Computed values

[GGA-PBE] InScO3 (C2/m): unit-cell volume = 261.2 Å³, number of atoms in the cell = 20
[HSE06 hybrid DFT] Al5PtCo2 (I4/mmm): volume of the conventional unit cell = 209.4 Å³, number of atoms in the cell = 16, volume per atom = 13.09 Å³
[r2SCAN meta-GGA] Nb₆O₃SiC₂ (C2, No. 5): cell volume = 292.7 Å³, number of formula units Z = 2
[r2SCAN meta-GGA] Os₂LuGe₂ (I4/mmm, No. 139): cell volume (10 atoms) = 173.9 Å³, volume per atom = 17.39 Å³
[GGA-PBEsol] half-Heusler MnIrSb: conventional cell volume = 219.3 Å³, number of formula units Z = 4, volume per atom = 18.27 Å³
[B3LYP] Ga₈BeZn₁₅O₁₆N₈ (P1, No. 1): conventional cell volume = 569.8 Å³, number of atoms in the cell = 48, volume per atom = 11.87 Å³
[r2SCAN meta-GGA] AuCs₂Sb (Cmcm, No. 63): cell volume V = 683.1 Å³, number of atoms in the cell = 16
[r2SCAN+U] MoVCr₂O₈ (Imm2, No. 44): conventional cell volume (Z = 2) = 245.8 Å³
[PET-OMAD-S (machine-learned potential)] Rb4BrF3 (Pm-3m): conventional cell volume (Z = 1) = 228.4 Å³
[r2SCAN meta-GGA] ZnGeO₃ (R3m, No. 160): volume of the unit cell (hexagonal axes) = 156.3 Å³, number of formula units Z = 3
[GGA-PBE] Sr₃BrCl₂F₃ (C2/m, No. 12): unit-cell volume (Z = 4) = 761.8 Å³
[MACE-MPA-0 (machine-learned potential)] InFe₅ (Cmmm, No. 65): unit cell volume (Z = 2) = 159.7 Å³
[PET-OMat-S (machine-learned potential)] CoMn₅ (P6̄2m, No. 189): unit cell volume (6 atoms) = 63.41 Å³, volume per atom = 10.57 Å³
[GGA-PBEsol] Sc2In2GaN5 (R3m): unit cell volume (hexagonal axes) = 341.0 Å³, number of formula units Z = 3
[PET-MAD-S 1.6 (machine-learned potential)] InCu₂Ba₂ (Immm, No. 71): conventional cell volume (10 atoms) = 280.8 Å³
[SevenNet-0 (machine-learned potential)] Zn₂MgTe₃ (P3m1, No. 156): volume of the unit cell = 186.8 Å³, number of atoms in the cell = 6
[GGA-PBE] Cd2SO4 (P2/c): unit cell volume = 249.5 Å³, number of formula units Z = 2, volume per atom = 17.82 Å³
[r2SCAN+rVV10] Al2Se3 (Cc): unit cell volume = 496.2 Å³, number of atoms in the cell = 20, volume per atom = 24.81 Å³
[AM05] ordered ZrGe₀.₅Si₀.₅O₄ (I4̄, No. 82): volume of the conventional unit cell (24 atoms) = 242.6 Å³
[SCAN+rVV10] Al₂InSc₂N₅ (C2/m, No. 12): volume of the unit cell = 208.0 Å³, number of formula units Z = 2
[r2SCAN meta-GGA] Cu₂RhMg₃ (P3̄m1, No. 164): conventional cell volume = 89.93 Å³, number of formula units Z = 1
[GGA-PBEsol] CaF2 (Pnma): unit cell volume = 146.6 Å³, number of atoms in the cell = 12
[MACE-MPA-0 (machine-learned potential)] Zr₂HfB₆ (P6/mmm, No. 191): cell volume V (Z = 1) = 92.60 Å³, volume per atom = 10.29 Å³
[EAM (force field)] Mo: unit cell volume (2 atoms) = 31.26 Å³